First-principles data

[r2SCAN+U] CrVAsO6 [P42nm]: mh (∥ ab) = 2.0 m₀
[r²SCAN] orthorhombic Gd4GaSbS9 [Aea2]: hole effective mass along a = 2.2 m₀, m*h,b = 3.0 m₀, hole effective mass along c = 8.2 m₀
[r²SCAN] BaLa2MgO5 [Immm]: m*h,b = 2.9 m₀, hole effective mass along c = 3.0 m₀, hole effective mass along a = 3.5 m₀
[r2SCAN+rVV10] trigonal Mg2In2SeS4 [P-3m1]: mh (∥ ab) = 1.1 m₀